Cd3HgTe4 in P-43m, No. 215; DFT (r2SCAN); unit cell volume: 282.5 Å³; number of formula units Z: 1; volume per atom: 35.31 Å³
AgCuZnSnS4 in I-4; r²SCAN+rVV10; unit cell volume (Z = 2): 336.3 Å³; volume per atom: 21.02 Å³